DFT results

Compound & Space group & measured & Theory & Remark & Result \\
\hline
Sc2CoPd & P4/mmm & - & r²SCAN & - & energy above hull 0.0 meV/atom; cohesive energy 4.86 eV/atom; states at Fermi level 0.41 per eV per atom; unenhanced Sommerfeld coefficient 3.84 mJ/(mol K²); density 6.33 g/cm³ \\
Mg$_2$IrP & Amm2 & - & r²SCAN & - & energy above hull 104 meV/atom; cohesive energy 4.04 eV/atom; states at Fermi level 0.39 per eV per atom; unenhanced Sommerfeld coefficient 3.64 mJ/(mol K²); density 6.51 g/cm³; formation energy with spin-orbit coupling -0.545 eV/atom \\
Ca$_2$Ag$_6$In & P$\bar{3}$m1 & - & r²SCAN & - & energy above hull 30 meV/atom; cohesive energy 2.88 eV/atom; states at Fermi level 0.40 per eV per atom; unenhanced Sommerfeld coefficient 8.46 mJ/(mol K²); density 7.17 g/cm³ \\
ScMgCuGa & F-43m & - & r²SCAN & - & energy above hull 53 meV/atom; cohesive energy 3.49 eV/atom; states at Fermi level 0.32 per eV per atom; unenhanced Sommerfeld coefficient 3.04 mJ/(mol K²); density 4.97 g/cm³ \\
DyAcPdTe$_3$ & P2$_1$/m & - & r2SCAN+rVV10 & 4f levels left out & energy above hull 13 meV/atom; states at Fermi level 0.02 per eV per atom; unenhanced Sommerfeld coefficient 0.36 mJ/(mol K²); density 8.09 g/cm³; formation energy with spin-orbit coupling -1.497 eV/atom \\
Fe$_2$Co$_3$Ga & P$\bar{3}$m1 & - & r²SCAN & - & energy above hull 0.0 meV/atom; cohesive energy 4.64 eV/atom; states at Fermi level 0.19 per eV per atom; unenhanced Sommerfeld coefficient 2.76 mJ/(mol K²); density 8.68 g/cm³ \\
TaIr$_3$ & P6$_3$/mmc & TaIr3 (Pm-3m): density 20.6 g/cm³ (approximate) & r²SCAN & - & energy above hull 15 meV/atom; cohesive energy 8.07 eV/atom; states at Fermi level 0.33 per eV per atom; unenhanced Sommerfeld coefficient 3.12 mJ/(mol K²); density 21.24 g/cm³; formation energy with spin-orbit coupling -0.734 eV/atom \\
CeYTh$_2$Se$_4$ & P2/m & - & r2SCAN+rVV10 & - & energy above hull 25 meV/atom; cohesive energy 5.92 eV/atom; states at Fermi level 0.71 per eV per atom; unenhanced Sommerfeld coefficient 13.36 mJ/(mol K²); density 8.20 g/cm³; formation energy with spin-orbit coupling -1.890 eV/atom \\
FeRh$_2$Ir & Cm & - & r²SCAN & - & energy above hull 32 meV/atom; cohesive energy 5.77 eV/atom; states at Fermi level 0.84 per eV per atom; unenhanced Sommerfeld coefficient 7.92 mJ/(mol K²); density 13.89 g/cm³; formation energy with spin-orbit coupling -0.105 eV/atom \\
NbWCr$_4$ & F$\bar{4}$3m & - & r²SCAN & - & energy above hull 238 meV/atom; cohesive energy 4.51 eV/atom; states at Fermi level 1.19 per eV per atom; unenhanced Sommerfeld coefficient 16.74 mJ/(mol K²); density 10.06 g/cm³; formation energy with spin-orbit coupling 0.220 eV/atom \\
Pd$_6$CuAl$_5$ & Immm & - & r²SCAN & - & energy above hull 23 meV/atom; cohesive energy 4.68 eV/atom; states at Fermi level 0.34 per eV per atom; unenhanced Sommerfeld coefficient 9.7 mJ/(mol K²); density 8.27 g/cm³ \\
Cu3SnS4 & P-43m & Cu3SnS4 (kuramite, I-42m): density 4.56 g/cm³ & r²SCAN & - & energy above hull 0.0 meV/atom; cohesive energy 3.78 eV/atom; states at Fermi level 0.50 per eV per atom; unenhanced Sommerfeld coefficient 9.44 mJ/(mol K²); density 4.73 g/cm³; formation energy with spin-orbit coupling -0.432 eV/atom \\
La$_5$Ir$_2$Sn & I4/mcm & - & r²SCAN & - & energy above hull 6 meV/atom; cohesive energy 5.43 eV/atom; states at Fermi level 0.89 per eV per atom; unenhanced Sommerfeld coefficient 16.72 mJ/(mol K²); density 8.47 g/cm³; formation energy with spin-orbit coupling -0.776 eV/atom \\
MgPd5Si2 & Immm & - & r²SCAN & - & energy above hull 110 meV/atom; cohesive energy 4.53 eV/atom; states at Fermi level 0.31 per eV per atom; unenhanced Sommerfeld coefficient 5.76 mJ/(mol K²); density 8.09 g/cm³ \\
Cu$_2$Br$_3$ & Cc & - & r2SCAN+rVV10 & - & energy above hull 21 meV/atom; cohesive energy 2.93 eV/atom; states at Fermi level 0.97 per eV per atom; unenhanced Sommerfeld coefficient 11.40 mJ/(mol K²); density 5.03 g/cm³ \\
ScPd$_6$Cu & P4/mmm & - & r²SCAN & - & energy above hull 33 meV/atom; cohesive energy 4.52 eV/atom; states at Fermi level 0.88 per eV per atom; unenhanced Sommerfeld coefficient 16.48 mJ/(mol K²); density 10.37 g/cm³ \\